First-principles data

hexagonal MoN(10-10) on a rhombohedral CaCN2(01-12) substrate / r2SCAN+rVV10 / minimum atom–atom distance between film and substrate: 2.14 Å / interface dipole: 2.28 eV
beta-Ag2Se / r2SCAN meta-GGA / C_abs/V of a small sphere in water (400–700 nm): 8.1 μm²/μm³ / C_abs/V of a small sphere in water (700–1350 nm): 1.9 μm²/μm³